DFT results

At the r2SCAN level, LaPdAu2 [Cmcm] shows a conventional cell volume (Z = 4) of 341.3 Å³ and a volume per atom of 21.33 Å³.
At the r2SCAN level, Ta7CuC8 [Fm-3m, No. 225] shows a conventional cell volume of 708.5 Å³, a number of formula units Z of 4 and a volume per atom of 11.07 Å³.
According to r2SCAN, Sb2S3 [I-43d] has a conventional cell volume of 1254 Å³ and a number of atoms in the cell of 40.
At the vdW-DF3-opt2 level, hexagonal La2O3 [P-3m1] shows a conventional cell volume of 81.67 Å³ and a number of atoms in the cell of 5.
According to rMS-RPBEl, LiLa2CuO2S2 [P-4m2, No. 115] has a conventional cell volume (Z = 1) of 138.6 Å³.
According to r2SCAN+rVV10, Ti4O7 [P-1] has a conventional cell volume of 230.3 Å³, a number of atoms in the cell of 22 and a volume per atom of 10.47 Å³.
At the r2SCAN level, MoFe3 [Pm-3m] (remark: doubtful) shows a conventional cell volume of 48.59 Å³ and a number of atoms in the cell of 4.
According to PET-OMat-S (machine-learned potential), NiFe [R-3m, No. 166] has a conventional cell volume (hexagonal axes) of 67.31 Å³ and a number of formula units Z of 3.
At the r2SCAN level, Zr2PtAl3 [Cmmm, No. 65] shows a conventional cell volume of 211.0 Å³, a number of atoms in the cell of 12 and a volume per atom of 17.58 Å³.
According to vdW-DF3-opt2, simple cubic Bi [Pm-3m] has a conventional cell volume (1 atom) of 34.52 Å³.
According to PBE, Nb2O5 [Pmmn] has a conventional cell volume of 202.5 Å³ and a number of atoms in the cell of 14.
At the r2SCAN level, Hf3Pt [Cmcm, No. 63] shows a conventional cell volume (16 atoms) of 330.4 Å³.
At the r2SCAN level, ZnCrO4 [P21/c] shows a conventional cell volume of 306.2 Å³ and a number of atoms in the cell of 24.
According to r2SCAN+rVV10, RbCuICl6 [C2, No. 5] has a conventional cell volume of 547.4 Å³ and a number of formula units Z of 2.
According to HSE06, AuRuNiSi3 [Pm, No. 6] has a conventional cell volume (12 atoms) of 162.1 Å³.
According to r2SCAN, CuSiO3 [R3c] has a conventional cell volume (hexagonal axes, Z = 6) of 252.7 Å³.